First-principles data

rhombohedral PbSnTe2 (R3m) was studied in r2SCAN+SOC (remark: The undoped crystal's own electrons and holes change the coefficient by 10 μV/K or more up to 10¹⁹ per cm³ at 300 K, up to 10²⁰ at 600 K and up to 10²⁰ at 900 K, and the second set's often at heavier doping and lower temperature too. Those values, of which some even have their sign reversed, hang on the gap, and on giving electrons and holes the same relaxation time. r2SCAN usually makes a gap too narrow. HSE06 gives these bands a gap of 0.16 eV), where its intrinsic σ/τ at 300 K equals 1.1 ×10¹⁸ per Ω m s, its intrinsic σ/τ at 600 K equals 4.7 ×10¹⁸ per Ω m s and its intrinsic σ/τ at 900 K equals 10 ×10¹⁸ per Ω m s.

monoclinic Cu2SSe3SiZn (Cm) was studied in r2SCAN+SOC (remark: The undoped crystal's own electrons and holes change the coefficient by 10 μV/K or more up to 10¹⁸ per cm³ at 900 K, and the second set's often at heavier doping and lower temperature too. Those values hang on the gap, and on giving electrons and holes the same relaxation time. r2SCAN usually makes a gap too narrow. HSE06 gives these bands a gap of 1.75 eV), where its undoped electrical conductivity over relaxation time along the best-conducting direction at 600 K equals 0.00033 ×10¹⁸ per Ω m s, its undoped electrical conductivity over relaxation time along the best-conducting direction at 900 K equals 0.017 ×10¹⁸ per Ω m s, its undoped electrical conductivity over relaxation time along the second principal axis at 600 K equals 0.00030 ×10¹⁸ per Ω m s, its undoped electrical conductivity over relaxation time along the second principal axis at 900 K equals 0.016 ×10¹⁸ per Ω m s, its undoped electrical conductivity normalised by relaxation time τ (third principal axis, 600 K) equals 0.00027 ×10¹⁸ per Ω m s and its undoped electrical conductivity normalised by relaxation time τ (third principal axis, 900 K) equals 0.013 ×10¹⁸ per Ω m s.

Within HSE06+SOC, monoclinic Cd2IP3 (C2/c) is found to have an undoped electrical conductivity over relaxation time along the best-conducting direction at 900 K of 0.00016 ×10¹⁸ per Ω m s, an undoped electrical conductivity over relaxation time along the second principal axis at 900 K of 0.00012 ×10¹⁸ per Ω m s and an undoped electrical conductivity normalised by relaxation time τ (third principal axis, 900 K) of 8.5e-05 ×10¹⁸ per Ω m s.

Ba2SrGa2As4 (C2/m) was studied in r2SCAN+SOC (remark: The undoped crystal's own electrons and holes change the coefficient by 10 μV/K or more up to 10¹⁹ per cm³ at 300 K, up to 10²⁰ at 600 K and up to 10²⁰ at 900 K, and the second set's often at heavier doping and lower temperature too. Those values, of which some even have their sign reversed, hang on the gap, and on giving electrons and holes the same relaxation time. r2SCAN usually makes a gap too narrow. HSE06 gives these bands a gap of 0.44 eV), where its undoped electrical conductivity normalised by relaxation time τ (third principal axis, 300 K) equals 0.040 ×10¹⁸ per Ω m s, its undoped electrical conductivity normalised by relaxation time τ (third principal axis, 600 K) equals 0.51 ×10¹⁸ per Ω m s and its undoped electrical conductivity normalised by relaxation time τ (third principal axis, 900 K) equals 1.3 ×10¹⁸ per Ω m s.

Within r2SCAN+SOC, monoclinic SScSe (C2/m) (remark: The undoped crystal's own electrons and holes change the coefficient by 10 μV/K or more up to 10¹⁹ per cm³ at 600 K and up to 10²⁰ at 900 K, and the second set's often at heavier doping and lower temperature too. Those values hang on the gap, and on giving electrons and holes the same relaxation time. r2SCAN usually makes a gap too narrow. HSE06 gives these bands a gap of 0.89 eV) is found to have an intrinsic σ/τ at 300 K of 0.0025 ×10¹⁸ per Ω m s, an intrinsic σ/τ at 600 K of 0.24 ×10¹⁸ per Ω m s and an intrinsic σ/τ at 900 K of 1.5 ×10¹⁸ per Ω m s.

Within HSE06+SOC, monoclinic In4N12P6S (Cm) is found to have an intrinsic σ/τ at 900 K of 0.00064 ×10¹⁸ per Ω m s.

hexagonal Se2W (P63mc) was studied in r2SCAN+SOC (remark: The undoped crystal's own electrons and holes change the coefficient by 10 μV/K or more up to 10¹⁸ per cm³ at 900 K, and the second set's often at heavier doping and lower temperature too. Those values hang on the gap, and on giving electrons and holes the same relaxation time. r2SCAN usually makes a gap too narrow. HSE06 gives these bands a gap of 1.46 eV), where its intrinsic σ/τ at 600 K equals 0.00017 ×10¹⁸ per Ω m s and its intrinsic σ/τ at 900 K equals 0.012 ×10¹⁸ per Ω m s.

Within r2SCAN+SOC, TiP-type AsHf (remark: The undoped crystal's own electrons and holes change the coefficient by 10 μV/K or more up to 10²¹ per cm³ at 300 K, up to 10²¹ at 600 K and up to 10²¹ at 900 K, and the second set's often at heavier doping and lower temperature too. Those values, of which some even have their sign reversed, hang on the overlap, and on giving electrons and holes the same relaxation time. r2SCAN can close a real gap. HSE06 gives these bands no gap) is found to have an intrinsic electrical conductivity in the a direction divided by the relaxation time at 300 K of 170 ×10¹⁸ per Ω m s, an intrinsic electrical conductivity in the a direction divided by the relaxation time at 600 K of 180 ×10¹⁸ per Ω m s, an intrinsic electrical conductivity in the a direction divided by the relaxation time at 900 K of 190 ×10¹⁸ per Ω m s, a conductivity-to-relaxation-time ratio (undoped, c direction, 300 K) of 82 ×10¹⁸ per Ω m s, a conductivity-to-relaxation-time ratio (undoped, c direction, 600 K) of 83 ×10¹⁸ per Ω m s and a conductivity-to-relaxation-time ratio (undoped, c direction, 900 K) of 89 ×10¹⁸ per Ω m s.

trigonal Mo2S2Se4W (P3m1) was studied in r2SCAN+SOC (remark: The undoped crystal's own electrons and holes change the coefficient by 10 μV/K or more up to 10¹⁹ per cm³ at 900 K, and the second set's often at heavier doping and lower temperature too. Those values hang on the gap, and on giving electrons and holes the same relaxation time. r2SCAN usually makes a gap too narrow. HSE06 gives these bands a gap of 1.13 eV), where its intrinsic σ/τ at 600 K equals 0.0023 ×10¹⁸ per Ω m s and its intrinsic σ/τ at 900 K equals 0.054 ×10¹⁸ per Ω m s.

Within r2SCAN+SOC, gamma-GaSe (R3m) is found to have an intrinsic σ/τ at 900 K of 0.0012 ×10¹⁸ per Ω m s.

Within r2SCAN+SOC, tetragonal B2GaRh5Sc2 (P4/mbm) (remark: The undoped crystal's own electrons and holes change the coefficient by 10 μV/K or more up to 10²¹ per cm³ at 300 K, up to 10²¹ at 600 K and up to 10²¹ at 900 K, and the second set's often at heavier doping and lower temperature too. Those values hang on the overlap, and on giving electrons and holes the same relaxation time. r2SCAN can close a real gap. HSE06 gives these bands no gap) is found to have an intrinsic σ/τ at 300 K of 130 ×10¹⁸ per Ω m s, an intrinsic σ/τ at 600 K of 130 ×10¹⁸ per Ω m s and an intrinsic σ/τ at 900 K of 120 ×10¹⁸ per Ω m s.

monoclinic BeCuGaSe3 (Cm) was studied in HSE06+SOC, where its undoped electrical conductivity over relaxation time along the best-conducting direction at 900 K equals 0.00019 ×10¹⁸ per Ω m s, its undoped electrical conductivity over relaxation time along the second principal axis at 900 K equals 8.9e-05 ×10¹⁸ per Ω m s and its undoped electrical conductivity normalised by relaxation time τ (third principal axis, 900 K) equals 5.3e-05 ×10¹⁸ per Ω m s.

Within r2SCAN+SOC, Ca3Al2Si2 (Immm) (remark: The undoped crystal's own electrons and holes change the coefficient by 10 μV/K or more up to 10²¹ per cm³ at 300 K, up to 10²¹ at 600 K and up to 10²¹ at 900 K, and the second set's often at heavier doping and lower temperature too. Those values, of which some even have their sign reversed, hang on the overlap, and on giving electrons and holes the same relaxation time. r2SCAN can close a real gap. HSE06 gives these bands no gap) is found to have an intrinsic electrical conductivity in the a direction divided by the relaxation time at 300 K of 210 ×10¹⁸ per Ω m s, an intrinsic electrical conductivity in the a direction divided by the relaxation time at 600 K of 210 ×10¹⁸ per Ω m s, an intrinsic electrical conductivity in the a direction divided by the relaxation time at 900 K of 210 ×10¹⁸ per Ω m s, an intrinsic electrical conductivity in the b direction divided by the relaxation time at 300 K of 190 ×10¹⁸ per Ω m s, an intrinsic electrical conductivity in the b direction divided by the relaxation time at 600 K of 190 ×10¹⁸ per Ω m s and an intrinsic electrical conductivity in the b direction divided by the relaxation time at 900 K of 190 ×10¹⁸ per Ω m s.

orthorhombic CuS2SrTeY (Cmcm) was studied in r2SCAN+SOC (remark: The undoped crystal's own electrons and holes change the coefficient by 10 μV/K or more up to 10¹⁸ per cm³ at 900 K, and the second set's often at heavier doping and lower temperature too. Those values hang on the gap, and on giving electrons and holes the same relaxation time. r2SCAN usually makes a gap too narrow. HSE06 gives these bands a gap of 1.42 eV), where its intrinsic electrical conductivity in the a direction divided by the relaxation time at 600 K equals 0.0015 ×10¹⁸ per Ω m s, its intrinsic electrical conductivity in the a direction divided by the relaxation time at 900 K equals 0.056 ×10¹⁸ per Ω m s, its intrinsic electrical conductivity in the b direction divided by the relaxation time at 600 K equals 0.00011 ×10¹⁸ per Ω m s, its intrinsic electrical conductivity in the b direction divided by the relaxation time at 900 K equals 0.0039 ×10¹⁸ per Ω m s, its conductivity-to-relaxation-time ratio (undoped, c direction, 600 K) equals 0.00044 ×10¹⁸ per Ω m s and its conductivity-to-relaxation-time ratio (undoped, c direction, 900 K) equals 0.016 ×10¹⁸ per Ω m s.

Within HSE06+SOC, PtGeSe4 (C2/m) is found to have an undoped electrical conductivity over relaxation time along the best-conducting direction at 600 K of 0.0014 ×10¹⁸ per Ω m s, an undoped electrical conductivity over relaxation time along the best-conducting direction at 900 K of 0.050 ×10¹⁸ per Ω m s, an undoped electrical conductivity over relaxation time along the second principal axis at 600 K of 0.00065 ×10¹⁸ per Ω m s, an undoped electrical conductivity over relaxation time along the second principal axis at 900 K of 0.026 ×10¹⁸ per Ω m s, an undoped electrical conductivity normalised by relaxation time τ (third principal axis, 600 K) of 0.00049 ×10¹⁸ per Ω m s and an undoped electrical conductivity normalised by relaxation time τ (third principal axis, 900 K) of 0.023 ×10¹⁸ per Ω m s.

Within HSE06+SOC, monoclinic Cu2HgSSiTe3 (Cm) is found to have an undoped electrical conductivity over relaxation time along the best-conducting direction at 600 K of 0.0041 ×10¹⁸ per Ω m s, an undoped electrical conductivity over relaxation time along the best-conducting direction at 900 K of 0.077 ×10¹⁸ per Ω m s, an undoped electrical conductivity over relaxation time along the second principal axis at 600 K of 0.0027 ×10¹⁸ per Ω m s, an undoped electrical conductivity over relaxation time along the second principal axis at 900 K of 0.054 ×10¹⁸ per Ω m s, an undoped electrical conductivity normalised by relaxation time τ (third principal axis, 600 K) of 0.0019 ×10¹⁸ per Ω m s and an undoped electrical conductivity normalised by relaxation time τ (third principal axis, 900 K) of 0.038 ×10¹⁸ per Ω m s.

Within r2SCAN+SOC, tetragonal AsBa2BiCa2O (I4mm) (remark: The undoped crystal's own electrons and holes change the coefficient by 10 μV/K or more up to 10¹⁹ per cm³ at 600 K and up to 10¹⁹ at 900 K, and the second set's often at heavier doping and lower temperature too. Those values hang on the gap, and on giving electrons and holes the same relaxation time. r2SCAN usually makes a gap too narrow. HSE06 gives these bands a gap of 0.39 eV) is found to have an intrinsic electrical conductivity in the a direction divided by the relaxation time at 300 K of 0.017 ×10¹⁸ per Ω m s, an intrinsic electrical conductivity in the a direction divided by the relaxation time at 600 K of 0.44 ×10¹⁸ per Ω m s, an intrinsic electrical conductivity in the a direction divided by the relaxation time at 900 K of 1.6 ×10¹⁸ per Ω m s, a conductivity-to-relaxation-time ratio (undoped, c direction, 300 K) of 0.0012 ×10¹⁸ per Ω m s, a conductivity-to-relaxation-time ratio (undoped, c direction, 600 K) of 0.029 ×10¹⁸ per Ω m s and a conductivity-to-relaxation-time ratio (undoped, c direction, 900 K) of 0.090 ×10¹⁸ per Ω m s.

Within r2SCAN+U+SOC, Ca2W3O8 (Cm) is found to have an undoped electrical conductivity over relaxation time along the best-conducting direction at 900 K of 0.00081 ×10¹⁸ per Ω m s, an undoped electrical conductivity over relaxation time along the second principal axis at 900 K of 9.2e-05 ×10¹⁸ per Ω m s and an undoped electrical conductivity normalised by relaxation time τ (third principal axis, 900 K) of 3.4e-05 ×10¹⁸ per Ω m s.

Within HSE06+SOC, rhombohedral Cd5STe4 (R3m) is found to have an intrinsic electrical conductivity in the a direction divided by the relaxation time at 600 K of 0.00072 ×10¹⁸ per Ω m s and an intrinsic electrical conductivity in the a direction divided by the relaxation time at 900 K of 0.019 ×10¹⁸ per Ω m s.

Within r2SCAN+SOC, tetragonal CuP2Sm (I4/mmm) (remark: The undoped crystal's own electrons and holes change the coefficient by 10 μV/K or more up to 10²¹ per cm³ at 300 K, up to 10²¹ at 600 K and up to 10²¹ at 900 K, and the second set's often at heavier doping and lower temperature too. Those values, of which some even have their sign reversed, hang on the overlap, and on giving electrons and holes the same relaxation time. r2SCAN can close a real gap. In the DFT code and without spin-orbit coupling, HSE06 gives these bands no gap) is found to have an intrinsic σ/τ at 300 K of 520 ×10¹⁸ per Ω m s, an intrinsic σ/τ at 600 K of 510 ×10¹⁸ per Ω m s and an intrinsic σ/τ at 900 K of 490 ×10¹⁸ per Ω m s.

triclinic Br10PdY6 (P-1) was studied in r2SCAN+SOC (remark: The undoped crystal's own electrons and holes change the coefficient by 10 μV/K or more up to 10¹⁹ per cm³ at 600 K and up to 10²⁰ at 900 K, and the second set's often at heavier doping and lower temperature too. Those values, of which some even have their sign reversed, hang on the gap, and on giving electrons and holes the same relaxation time. r2SCAN usually makes a gap too narrow. HSE06 gives these bands a gap of 0.72 eV), where its intrinsic σ/τ at 300 K equals 0.00037 ×10¹⁸ per Ω m s, its intrinsic σ/τ at 600 K equals 0.093 ×10¹⁸ per Ω m s and its intrinsic σ/τ at 900 K equals 0.71 ×10¹⁸ per Ω m s.

Within HSE06+SOC, Ag2HgSnS4 (I-42m) is found to have an intrinsic σ/τ at 600 K of 0.00040 ×10¹⁸ per Ω m s and an intrinsic σ/τ at 900 K of 0.018 ×10¹⁸ per Ω m s.

tetragonal MgPt2Sb2Zr (I-42d) was studied in r2SCAN+SOC (remark: The undoped crystal's own electrons and holes change the coefficient by 10 μV/K or more up to 10¹⁹ per cm³ at 600 K and up to 10¹⁹ at 900 K, and the second set's often at heavier doping and lower temperature too. Those values hang on the gap, and on giving electrons and holes the same relaxation time. HSE06 gives these bands a gap of 0.46 eV), where its intrinsic σ/τ at 300 K equals 0.0074 ×10¹⁸ per Ω m s, its intrinsic σ/τ at 600 K equals 0.17 ×10¹⁸ per Ω m s and its intrinsic σ/τ at 900 K equals 0.70 ×10¹⁸ per Ω m s.

cubic NV3Zn2 (P4132) was studied in r2SCAN+SOC (remark: The undoped crystal's own electrons and holes change the coefficient by 10 μV/K or more up to 10²¹ per cm³ at 300 K, up to 10²¹ at 600 K and up to 10²¹ at 900 K, and the second set's often at heavier doping and lower temperature too. Those values, of which some even have their sign reversed, hang on the overlap, and on giving electrons and holes the same relaxation time. r2SCAN can close a real gap. HSE06 gives these bands no gap), where its intrinsic σ/τ at 300 K equals 42 ×10¹⁸ per Ω m s, its intrinsic σ/τ at 600 K equals 49 ×10¹⁸ per Ω m s and its intrinsic σ/τ at 900 K equals 56 ×10¹⁸ per Ω m s.